Calculated properties

crystal	symmetry	functional	result
Ti2PS2	R-3m	rVV10	unit cell volume (hexagonal axes, 15 atoms) 272.0 Å³; volume per atom 18.13 Å³
Tl2PBi	#122	PBEsol	unit cell volume (16 atoms) 529.0 Å³; volume per atom 33.06 Å³
pyrite-type MnTe2	#205	BEEF-vdW	unit cell volume (12 atoms) 341.4 Å³
BaRhZn2	#166	PBEsol	unit cell volume (hexagonal axes, 12 atoms) 272.6 Å³
zinc-blende ScN	-	PBE	unit cell volume (8 atoms) 116.7 Å³
BaMg3Ag2	#63	r2SCAN	unit cell volume 634.1 Å³; number of atoms in the cell 24
rutile WO2	#136	r2SCAN	unit cell volume 65.93 Å³; number of atoms in the cell 6
TiPdNi2Ge2	P4mm	r2SCAN	unit cell volume 83.04 Å³; number of formula units Z 1
Nb2Co5Rh	#139	HSE06	unit cell volume (Z = 2) 192.4 Å³; volume per atom 12.03 Å³
CoNi4Si10	C2/m	PBE	unit cell volume 396.7 Å³; number of atoms in the cell 30
Zr3S2Se4	R3	HSE06+D3	unit cell volume (hexagonal axes, 27 atoms) 676.8 Å³
BaSrBiSbO6	F-43m	AM05	unit cell volume (40 atoms) 623.4 Å³
MgPt6Ag	#225	PET-OMAD-S (machine-learned potential)	unit cell volume 483.4 Å³; number of formula units Z 4
Mg14SiPb	#38	SevenNet-l3i5 (machine-learned potential)	unit cell volume (Z = 2) 727.3 Å³
V3SiN	Cmcm	r2SCAN	unit cell volume (Z = 4) 224.8 Å³
PbMg2SeTe2	Cm	PBEsol	unit cell volume (12 atoms) 410.4 Å³
CaSi4O9	P21	r2SCAN	unit cell volume (Z = 2) 370.2 Å³
Rh2Zr2O7	#227	r2SCAN	unit cell volume 961.0 Å³; number of formula units Z 8
SnSi2CGe2	Imm2	optB88-vdW	unit cell volume 240.4 Å³; number of atoms in the cell 12
HoPt2	Fd-3m	r²SCANh	unit cell volume (24 atoms) 437.8 Å³
Sr2Y2O5	#123	CHGNet 0.3.0 (machine-learned potential)	unit cell volume (9 atoms) 156.8 Å³
S	#139	r²SCAN+rVV10	unit cell volume (4 atoms) 87.98 Å³
Sc3ZnIn2	#123	r2SCAN	unit cell volume 125.9 Å³; number of formula units Z 1; volume per atom 20.98 Å³
La2SbSe	C2/m	MACE-MPA-0 (machine-learned potential)	unit cell volume 254.6 Å³; number of formula units Z 2; volume per atom 31.83 Å³